monoclinic tetrathiafulvalene (C$_{6}$H$_{4}$S$_{4}$) by LDA => theoretical minimum direct band gap 1.163 eV